With r2SCAN, we obtain for the (20-21) surface of HfSe [P-6m2] a surface energy of 1.61 J/m².

With r2SCAN, we obtain for Ni2ZrSb [P63/mmc] a permittivity at 633 nm (ε1) of 8.0 and a permittivity at 633 nm (ε2) of 18.